Calculated properties

We ran r2SCAN+rVV10 shifted to the HSE06 gap on triclinic C8H26O4Pt2 (#2) and found that its refractive index n (λ → ∞) is 1.73, its ion-clamped dielectric constant is 3.00, its n at 589 nm is 1.76, its birefringence in the long-wavelength limit is 0.021, its birefringence value (Δn) at λ = 589 nm is 0.024 and its Abbe's number is 39.
We ran r2SCAN+U on monoclinic VCaF5 (#14) and found that its molecular-field ordering temperature is 8.5 K and its θ_CW is -7.8 K.